r2SCAN+D3(BJ) run on VHf₂Se₄Te₂ [#12] finished: cell volume (18 atoms) = 459.0 Å³, volume per atom = 25.50 Å³
PBEsol run on InY₅ [#123] finished: cell volume = 176.0 Å³, number of atoms in the cell = 6, volume per atom = 29.34 Å³
PET-MAD-S 1.6 (machine-learned potential) run on Sc3In2GaN6 [P2/m] finished: cell volume (Z = 1) = 137.0 Å³
SG4 run on GaMoSb [#107] finished: cell volume = 101.2 Å³, number of formula units Z = 2